Calculated properties

Compound & Symmetry & System & Functional & Result \\
\hline
CsRbNa2S2 & P4mm & - & HSE06 & calculated band gap 3.34 eV \\
ZnAlPS & R3m & at 300 K & r2SCAN & third-order anharmonic force in classically sampled thermal configurations as a percent of the harmonic force 17; four-phonon share of heat-carrying phonon scattering in per cent 8; tunnelling contribution as a percentage of thermal conductivity 0.00 \\
CsRbTe & P42/mmc & - & r2SCAN & frequency of the lowest Γ-point optical mode (negative values denote imaginary frequencies) 40.40 cm⁻¹; direction-averaged optical dielectric constant 3.253; zero-frequency electronic refractive index (directional average) 1.804; signed birefringence (n$_{ε}$ − n$_{ω}$) 0.000 \\
triclinic La$_{4}$Sc$_{4}$PS$_{10}$Cl & #1 & (1 1 1)-oriented surface & r2SCAN & surface formation energy 0.76 J/m2 \\